First-principles data

With r2SCAN, we obtain for Zr<sub>7</sub>Ba<sub>2</sub>O<sub>16</sub>(10-11) (space group R-3) (outermost layer Zr, subsurface O) a filled surface states above valence top of 0.24 eV, an empty surface states below conduction bottom of 0.77 eV and a tensile surface stress averaged over directions of -0.2 N/m.
Calculations on the (001) surface of BaAu2Se2 (space group I41/amd) (ending in Se over half a plane of Ba and 2 Au) with r2SCAN+rVV10 yield a filled surface states above valence top of 0.17 eV and a tensile surface stress averaged over directions of 0.4 N/m.
With r2SCAN, we obtain for tetragonal MoZnSr<sub>2</sub>O<sub>6</sub>(101) (outermost layer a half layer of Zn, subsurface O) a filled surface states above valence top of 0.15 eV and a tensile surface stress averaged over directions of -1.2 N/m.
With r2SCAN, we obtain for the (210) surface of cesium strontium fluoride (CsSrF<sub>3</sub>) (space group Pm-3m) (outermost layer a half layer of CsF, subsurface SrF<sub>2</sub>) a filled surface states above valence top of 0.54 eV and a tensile surface stress averaged over directions of 0.3 N/m.
With r2SCAN, we obtain for the (110) surface of zinc sulfate (ZnSO<sub>4</sub>) (space group Cmcm) (outermost layer a half layer of Zn, subsurface O) a filled surface states above valence top of 0.15 eV and a tensile surface stress averaged over directions of -1.5 N/m.
With r2SCAN+rVV10, we obtain for AgLaSrTe<sub>3</sub>(001) (space group Cmcm) (outermost layer a half layer of SrAgTe, subsurface Te) a filled surface states above valence top of 0.27 eV and a tensile surface stress averaged over directions of -0.1 N/m.
Calculations on the (111) surface of HZO (HfZrO<sub>4</sub>) (space group P4/nbm) (outermost layer O, subsurface 2 O) with r2SCAN yield a filled surface states above valence top of 0.52 eV and a tensile surface stress averaged over directions of 5.1 N/m.
Calculations on the (010) surface of Ni2P2O7 (space group C2/m) (ending in Ni over 2 O) with r2SCAN+U yield a filled surface states above valence top of 0.32 eV, an empty surface states below conduction bottom of 0.34 eV and a tensile surface stress averaged over directions of 0.8 N/m.
Calculations on MnRbO<sub>2</sub>(110) (space group P-1) (outermost layer Rb, subsurface Rb) with r2SCAN+U yield a filled surface states above valence top of 0.31 eV and a tensile surface stress averaged over directions of 0.3 N/m.
Calculations on the (110) surface of alpha-MnMoO4-type CrVO4 (space group C2/m) (ending in O over O and Cr) with r2SCAN+U yield a filled surface states above valence top of 0.19 eV and a tensile surface stress averaged over directions of 1.6 N/m.
Calculations on fluorite thorium dioxide(110) (outermost layer a half layer of ThO<sub>2</sub>, subsurface ThO<sub>2</sub>) with r2SCAN yield a filled surface states above valence top of 0.19 eV, an empty surface states below conduction bottom of 0.55 eV and a tensile surface stress averaged over directions of 1.8 N/m.
With r2SCAN+U, we obtain for orthorhombic gallium ferrite(010) (outermost layer O, subsurface a half layer of O and Fe) a filled surface states above valence top of 0.64 eV and a tensile surface stress averaged over directions of 1.3 N/m.
With r2SCAN, we obtain for chalcopyrite beryllium silicon nitride(102) (outermost layer BeSiN<sub>2</sub>, subsurface BeSiN<sub>2</sub>) a filled surface states above valence top of 1.51 eV, an empty surface states below conduction bottom of 0.56 eV and a tensile surface stress averaged over directions of -0.6 N/m.
Calculations on MoTe<sub>2</sub>O<sub>7</sub>(001) (space group P2<sub>1</sub>/c) (outermost layer O, subsurface MoO<sub>2</sub>) with r2SCAN yield a filled surface states above valence top of 0.37 eV and a tensile surface stress averaged over directions of -0.1 N/m.
With r2SCAN, we obtain for the (100) surface of DyMoO4Cl (space group C2/m) (ending in O over Cl and Mo) (remark: 4f levels left out) a filled surface states above valence top of 0.67 eV and a tensile surface stress averaged over directions of 1.2 N/m.
Calculations on the (100) surface of calcium cyanamide (CaCN<sub>2</sub>) (space group Pnma) (outermost layer N, subsurface C) with r2SCAN yield a filled surface states above valence top of 0.12 eV, an empty surface states below conduction bottom of 0.14 eV and a tensile surface stress averaged over directions of 0.0 N/m.
Calculations on the (010) surface of MgAlO(PO4) (space group P21/c) (ending in O over O and AlO) with r2SCAN yield a filled surface states above valence top of 0.73 eV, an empty surface states below conduction bottom of 0.23 eV and a tensile surface stress averaged over directions of 0.4 N/m.
With r2SCAN, we obtain for the (101) surface of lanthanum copper oxysulfide (LaCuOS) (space group P4/nmm) (outermost layer S, subsurface CuO) a filled surface states above valence top of 0.11 eV and a tensile surface stress averaged over directions of 0.9 N/m.
With r2SCAN+U, we obtain for the (010) surface of Sr2Mn2O5 (space group Pbam) (ending in half a plane of O over O and Mn) a filled surface states above valence top of 0.46 eV, an empty surface states below conduction bottom of 0.34 eV and a tensile surface stress averaged over directions of -0.1 N/m.
With r2SCAN, we obtain for SnTiO<sub>4</sub>(100) (space group Cmmm) (outermost layer O, subsurface TiSnO<sub>2</sub>) a filled surface states above valence top of 0.44 eV and a tensile surface stress averaged over directions of 1.0 N/m.
With r2SCAN+U, we obtain for the (210) surface of Li2CoSiO4 (space group Pna21) (ending in 2 Li over 2 O) a filled surface states above valence top of 0.30 eV, an empty surface states below conduction bottom of 1.39 eV and a tensile surface stress averaged over directions of -0.1 N/m.
Calculations on the (113) surface of GeSi15 (space group P-1) (ending in GeSi15 over GeSi15) with r2SCAN yield a filled surface states above valence top of 0.13 eV, an empty surface states below conduction bottom of 0.27 eV and a tensile surface stress averaged over directions of 1.6 N/m.
Calculations on Sm(NH<sub>2</sub>SO<sub>3</sub>)<sub>3</sub>·2H<sub>2</sub>O(01-1) (space group P-1) (outermost layer O (out of HO), subsurface H, H (out of HO) and O) with r2SCAN+rVV10 (remark: 4f levels left out) yield a filled surface states above valence top of 0.45 eV and a tensile surface stress averaged over directions of 0.2 N/m.
Calculations on the (100) surface of rubidium tetrathiomolybdate (Rb<sub>2</sub>MoS<sub>4</sub>) (space group Pnma) (outermost layer RbS<sub>2</sub>, subsurface S, a half layer of Mo and Rb) with r2SCAN+rVV10 yield a filled surface states above valence top of 0.42 eV and a tensile surface stress averaged over directions of 0.1 N/m.